Calculations on Cu₂GaAlO₄ (space group Pnnm, #58) with DFT (r2SCAN) (remark: doubtful) yield an orientation-averaged phonon thermal conductivity at room temperature of 26.24 W/m-K and an isotopically pure lattice thermal conductivity κ_pure at room temperature, averaged over x, y and z of 26.61 W/m-K. Calculations on SrPtIrO₆ (space group P312, #149) (600 K) with DFT (r2SCAN) yield a force from third-order IFCs as % of that from second-order IFCs at classical thermal displacements of 21, a percent 4-phonon contribution to τ⁻¹ of heat-carrying phonons of 10 and a percentage of κ_lat carried by phonon coherences of 6. With DFT (r2SCAN), we obtain for SrTiO₃ (STO) (space group P2₁/m, #11) a hydrostatic pressure coefficient of the energy gap of 39.8 meV/GPa, a calculated hydrostatic deformation potential of the gap (dE_g/dlnV) of -2.76 eV and a hydrostatic bulk modulus of 69.3 GPa. In the lab, SrTiO3 (tausonite, Pm-3m) shows a bulk modulus of 176 GPa (powder, isothermal, static compression). With hybrid DFT (HSE06), we obtain for the (010) surface of BaScAuS3 (space group P21/m) (5.9 Å film) an average distance from each atom to its closest neighbor of 2.513 angstrom, a vertical distance between the film's topmost and bottommost nuclei of 4.881 angstrom and a shortest interatomic distance of 2.326 angstrom. Calculations on Hf₆PdIn₂ (space group P6̄2m, #189) with DFT (r2SCAN) yield a C_abs/V of a small sphere in water (400–700 nm) of 16 μm²/μm³ and a C_abs/V of a small sphere in water (700–1350 nm) of 5.8 μm²/μm³. With r²SCAN with HSE06 band edges, we obtain for a Sc antisite on the Mg site in spinel magnesium scandium sulfide (at the allowed chemical potentials that minimize its formation energy) a defect formation energy ΔHD,q (q = +1, EF = EV) of -1.49 eV and a defect formation energy ΔHD,q (q = 0, EF = EV) of 1.10 eV. With DFT (r2SCAN), we obtain for CaGaTaO5 (space group C2/c) a Vzz at the Ca nucleus of 5.35 ×10²¹ V/m², an asymmetry parameter of the electric field gradient at Ca of 0.16, an absolute value of eQV_zz/h at the calcium nucleus of 5.27 MHz, a position of the highest-frequency peak in the calcium NQR spectrum of 1.13 MHz, a Vzz at the Ga nucleus of 3.09 ×10²¹ V/m² and an asymmetry parameter of the electric field gradient at Ga of 0.45. Calculations on Sr₂ZnSn₂OS₆ (space group P4̄2₁m, #113) with r²SCANh yield a mean atomic volume of 24.9 Å³/atom. Calculations on Cs₂UI₄Br₂ (space group P1̄, #2) with r²SCAN+U yield a U atomic magnetic moment μ(U) of 1.95 μ_B and a Br atomic magnetic moment μ(Br) of -0.03 μ_B. With DFT (r2SCAN), we obtain for RuAsTe (space group P2₁/c, #14) (300 K) a wavenumber below which vibrational modes carry 50% of the heat current of 78 cm⁻¹ and a wavenumber below which vibrational modes carry 90% of the heat current of 162 cm⁻¹. Calculations on Ca2Sc2Si2O (space group I4/mmm) with DFT (r2SCAN) yield a calculated energy gap of 0.00 eV. With SOGGA, we obtain for Hf2Se3Te (space group P3m1) (-0.75% uniaxial strain along [1-100]) a D(E) averaged from about 0.2 eV below to about 0.2 eV above EF of 0.198 states/eV per atom. Calculations on MgZnO2 (space group Pna21) with DFT (r2SCAN) (remark: signs depend on the cell's orientation) yield an electronic contribution to the Pockels coefficient r33 of -1.92 pm/V, an electronic contribution to the Pockels coefficient r23 of 0.61 pm/V, an electronic contribution to the Pockels coefficient r13 of 0.60 pm/V, an electronic contribution to the Pockels coefficient r42 of 0.59 pm/V and an electronic contribution to the Pockels coefficient r51 of 0.59 pm/V. Calculations on TiNbRu₂ (space group P4/mmm, #123) with DFT (PBEsol) yield a magnetic moment of 0.00 Bohr magnetons per atom. Calculations on LiInNpBr6 (space group P-31c) with r²SCAN+rVV10 yield a modulus of the Np atomic spin moment with SO coupling of 2.86 μ_B. Calculations on HfZrCuGe4 (space group Cmcm) with DFT (r2SCAN) yield an average atomic basin volume of hafnium from Bader analysis of 14.3 Å^3, an average atomic basin volume of zirconium from Bader analysis of 14.2 Å^3, an average atomic basin volume of copper from Bader analysis of 12.8 Å^3 and an average atomic basin volume of germanium from Bader analysis of 19.5 Å^3. With RPBE, we obtain for the (11-20) surface of Cu2ZrSn (space group P63/mmc) a ΔE_H (RPBE) of -0.49 eV, a ΔE_O (RPBE) of -0.96 eV and a RPBE adsorption energy of H relative to that of O of 0.46 eV. Calculations on wurtzite ZnTe (space group P63mc) with DFT (r2SCAN) yield an ordinary refractive index of 2.754 and a refractive index nc (E ∥ c) of 2.784. Experimentally, ZnTe (F-43m) has a refractive index of 2.76 (at 1240 nm, 298 K). Experimentally, ZnTe (zincblende, F-43m) has a refractive index of 3.06 (single crystal, at 589 nm, 298 K). With r²SCAN+rVV10, we obtain for Fe(SCN)₂ (iron(II) thiocyanate) (space group C2/m, #12) a calculated monolayer bandgap Eg of 0.82 eV and a calculated smallest direct gap of the isolated layer of 0.85 eV. With hybrid DFT (HSE06), we obtain for Li2Cr3(P2O7)2 (space group P-1) a calculated minimum direct band gap of 4.65 eV. With DFT (r2SCAN), we obtain for In₈W₇Se₁₅S₇ (space group P3̄, #147) a mean atomic volume of 25.9 Å³/atom. With rev-vdW-DF2, we obtain for 2H-tungsten disulphide (shear strain of +3.38% between the [112̄0] and [0001] directions) a calculated energy gap of 0.97 eV. Measurements on unstrained WS2 (P63/mmc) find a band gap of 1.32 eV (indirect, bulk). With DFT (r2SCAN), we obtain for BaLa₈Ir₄ (space group C2/m, #12) an E_above_hull of 6 meV atom⁻¹, an E_coh of 5.39 eV per atom, a density of 7.15 g/cm³ and a ΔHf (incl. SOC) of -0.600 eV per atom. With r²SCANh, we obtain for α-lanthanum metaborate a static relative permittivity of 8.6.